formula, symmetry, case, functional, remark, DFT-RPBE band gap energy Eg [eV]
Al4Si3O12, I-42d, compare: mixture, RPBE, -, 5.08
ErRu3Si2, Imma, compare: mixture, RPBE, 4f levels left out, 0.00